Calculated properties

CH7P7Se4 (Pc) was studied in rVV10 (remark: without LO-TO splitting), where its highest phonon wavenumber at q = 0 (without LO–TO splitting) equals 2333 cm-1.
CdNiSnSe4 (I-4) was studied in DFT-PBEsol (remark: not the ground state; without LO-TO splitting), where its highest phonon wavenumber at q = 0 (without LO–TO splitting) equals 238 cm-1.